tetragonal CuIn₂Pd₅ (I4/mmm) by SevenNet-0 (machine-learned potential) → cell volume V (Z = 2) 259.2 Å³
LaEuO2Se (I4mm) by DFT (r2SCAN) → unit-cell volume (Z = 2) 199.8 Å³, volume per atom 19.98 Å³
monoclinic WTaHf₂C₄ (C2/m) by SevenNet-0 (machine-learned potential) → conventional cell volume 185.9 Å³, number of formula units Z 2
trigonal PtTiNbSe₆ (P3m1) by BEEF-vdW → volume of the conventional unit cell 218.4 Å³, number of formula units Z 1, volume per atom 24.27 Å³
cubic TlIrZrMg (F4̄3m) by CAM-B3LYP → unit cell volume (Z = 4) 289.9 Å³
tetragonal Co₂TiSi₂ (I4/mmm) by DFT (r2SCAN) → volume of the conventional unit cell 125.6 Å³, number of formula units Z 2, volume per atom 12.56 Å³
rhombohedral AlCu₃Ni₃Ag (R3m) by DFT-PBEsol → cell volume (hexagonal axes, 24 atoms) 285.1 Å³
rhombohedral Al₂NP (R3̄m) by PET-OMAD-S (machine-learned potential) → cell volume V (hexagonal axes, 12 atoms) 141.9 Å³
NbTa2MoS8 (P-6m2) by PBE+D3(BJ) → cell volume (Z = 1) 221.7 Å³
PdPtIn2F12 (C2/m) by rev-vdW-DF2 → unit cell volume 461.1 Å³, number of atoms in the cell 32
trigonal SnIn₂STe₂ (P3m1) by HISS → unit-cell volume 175.2 Å³, number of formula units Z 1
monoclinic Mg₂SrCs₂S₄ (C2/m) by DFT (LDA) → unit cell volume (18 atoms) 495.4 Å³, volume per atom 27.52 Å³